WGeC₂ [P3m1, No. 156] was studied in PET-OMAD-S (machine-learned potential), where its atomic volume equals 12.4 Å^3/atom.
Within r²SCAN+rVV10, BaAlO₂I [C222₁, No. 20] is found to have an atomic volume of 21.7 Å^3/atom.